Computed values

| Formula | Symmetry | System | Functional | Remark | Result |
|---|---|---|---|---|---|
| Al2 Cu2 S1 Te3 | C2 | point defect Vac_S | r2SCAN+rVV10 with HSE06 band edges | - | number of unpaired spins in charge state 0 0.00; number of unpaired spins in charge state -1 1; number of unpaired spins in charge state -2 0.00 |
| Al1 Ge1 Mn6 | P4/mmm | - | r²SCAN | - | calculated density 6.39 g cm⁻³; energy relative to competing phases 4 meV per atom; crystal binding energy relative to isolated atoms 3.52 eV atom⁻¹; DOS at E_F 0.49 per eV per atom |
| Ba2CaB2O6 | R-3m | - | r²SCAN | doubtful: the cell is unstable against strain in DFT | elastic constant C11 151.4 GPa; elastic constant C12 138.1 GPa; elastic constant C13 55.34 GPa; elastic constant C33 87.04 GPa; elastic constant C44 10.82 GPa |
| Co1 F6 Fe1 | P1̄ | - | r2SCAN+U | - | Curie transition temperature 406 K; magnetic transition temperature from mean-field theory (MFT) 567 K; Weiss constant θ -580 K; bandwidth of spin-wave excitations 75 meV; magnon stiffness constant D 1240 meV Å²; exchange constant A 5.0 pJ/m |
| Tl2Pb2TeO6 | C2/m | - | r²SCAN | - | average volume per atom 19.3 A^3/atom |
| As3 Ba1 Cu1 Si2 | Pnma | - | r²SCAN | - | electron effective mass along c 0.23 m0; conduction-band effective mass along b 0.32 m0; electron m* (∥ a) 0.54 m0 |
| As1 Ga4 N2 Sb1 | P4̄m2 | point defect Te_Sb, site fraction 1/4 | PET-OMat-S (machine-learned potential) | - | substitutional energy -0.17 eV |
| Al4RhNi | I422 | - | HSE06 | - | minimum optical phonon frequency ω_min at the Γ point (imaginary modes negative) 128.1 1/cm |
| ZnGaAlO4 | Imma | - | r²SCAN | without LO-TO splitting | top zone-centre optical mode 742 1/cm |
| C₆H₁₀O₃N₂·H₂O | P1 | - | r2SCAN+rVV10 | - | H–O nearest-neighbor distance 0.98 Å; H–N nearest-neighbor distance 1.02 Å; C–H nearest-neighbor distance 1.09 Å; C–O nearest-neighbor distance 1.24 Å |
| Cu1 Ir1 | P4/nmm | - | optB86b-vdW | - | K_0 227 GPa |
| Ta1 Zn3 (101̄1) | P6₃/mmc | slab thickness = 9.4 Å | HISS | - | work function Φ 4.42 eV |
| I3 Si1 | R3̄ | - | r2SCAN+rVV10 | - | bandgap pressure coefficient α_P -194 meV/GPa; calculated volumetric deformation potential of the energy gap 1.71 eV; calculated direct band gap deformation potential ∂E_g,dir/∂ln V 1.07 eV; bulk modulus under hydrostatic loading 8.8 GPa |
| Ag2 Ge1 S2 Se1 (010) | Cmc2₁ | - | r2SCAN+rVV10 | - | γ_surf 0.36 J/m2 |
| amorphous Si55B36Zr9 oxide | - | - | r2SCAN+rVV10 | a learned potential made the glass | harmonic lattice specific heat C_V at 500 K 0.947 J/(g K); harmonic lattice specific heat C_V at 600 K 1.01 J/(g K) |
| Sb6 Se4 Te5 | C2/m | atomically thin sheet, 1 layer thick | MACE-MPA-0+D3(BJ) (machine-learned potential) | - | cleaving energy 0.43 J/m2 |
| B2 Ba3 O12 Ti3 | P6̄2m | point defect Vac_B (q = 0), B-rich | r²SCAN | - | formation energy without structural relaxation 10.81 eV; Δμ_tot 1 μB |
| P42/mnm ZnF2(110) on P-4m2 InGaSb2(100) [zincblende (110)], fit 2 | - | - | r2SCAN+rVV10 | - | work of separation 0.392 J/m2; shortest nearest-neighbor distance across the interface 2.31 Å; interface dipole potential 0.436 eV |
| Al2 Ga2 Zn3 | P1̄ | - | r²SCAN | - | K_0 72 GPa |
| Al4 Cu1 Ir2 | R3̄m | +0.75% [11̄00]/[112̄0] shear strain | PET-OMAD-S (machine-learned potential) | - | minimum optical phonon frequency ω_min at the Γ point (imaginary modes negative) 64.48 1/cm |
| film of HgCdTe₂(001) [P4̄m2] [zincblende (100)] on CrSi₂(101̄0) [P6₂22] | - | - | r2SCAN+rVV10 | - | shortest nearest-neighbor distance across the interface 2.66 Å |
| CH4O7P2Pu | P-1 | - | r2SCAN+rVV10 | - | ΔE_hull 67 meV per atom; crystal binding energy relative to isolated atoms 5.08 eV atom⁻¹; calculated density 4.50 g cm⁻³; formation enthalpy with spin-orbit coupling -1.905 eV atom⁻¹ |
| F9 Mg1 Ni2 Tl3 | P3̄m1 | - | HSE06 | - | calculated E_g^dir 4.85 eV; calculated E_g (with SOC) 4.61 eV |
| Cu6 Hf1 I1 Ta1 Te7 | R3m | temperature: 300, bands: hse06, carriers: electrons, doping: 19 | AMSET without the carriers' screening of phonons (r2SCAN's bands fitted to HSE06's, with spin-orbit coupling) | - | AMSET-calculated electron mobility μ_e at 300 K 25 cm2/V·s; μ_e (AMSET, 300 K, second-best axis) 24 cm2/V·s; polar optical phonon (POP) fraction of intrinsic electron scattering at 300 K 77 %; electron POP scattering rate at 300 K (undoped crystal) 28.0 per ps; μ_n from AMSET at 300 K and 10¹⁹ electrons/cm³ 12 cm2/V·s; electron conductivity σ_n at 300 K (10¹⁹ electrons/cm³, AMSET) 19 S/cm |
| Mg1 O6 Sb2 | P4₂/mnm | temp. 300 K | r²SCAN | - | cubic-to-harmonic force ratio in percent at classical thermal displacements 13; four-phonon scattering as a percentage of all scattering of heat-carrying phonons 3; off-diagonal contribution to lattice thermal conductivity in percent 1 |
| Ca1 I4 Sr1 | P2/m | (100) biaxial strain, ε = +2% | rVV10 | without LO-TO splitting | top zone-centre optical mode 181 1/cm |
| Hf2 N4 Ti3 | P3̄m1 | - | r²SCAN | - | unscreened Drude plasma energy 4.07 eV; smallest eigenvalue of the unscreened plasma frequency tensor 3.84 eV; energy of the lowest plasmon mode 15.79 eV; plasmonic quality factor −ε_1/ε_2 at 633 nm 0.52; solar absorptance α_s (opaque) 38 %; visible light transmittance of a 10 nm film 40 % |
| Pd2 V3 | I4/mmm | - | r2SCAN+SOC | - | electronic density of states near the Fermi level (within about 0.4 eV) 0.862 states/eV per atom |
| EuAl2Cl8 | P2/c | - | r2SCAN+rVV10 | - | width of the fully spin-polarized energy window below the VBM 3.94 eV; energy of the other spin channel's band edge above the conduction band minimum 0.24 eV |
| Cs2 Li2 Se4 Zr1 | C222 | point defect Vac_Cs (q = 0), 36-atom cell, μ_i = μ_i(pure element) | GAM | doubtful: it includes the strain energy of another functional's geometry | defect formation energy 2.77 eV |
| Cu1 S2 Se1 Si1 | C2/m | - | HSE06 | - | calculated VBM–CBM gap 0.00 eV |
| Ca2 Ga2 In3 | C2/m | - | r²SCAN | - | lightness (L*) 86; CIE 1976 a* coordinate 0.00; color parameter b* 2; C*_ab 2 |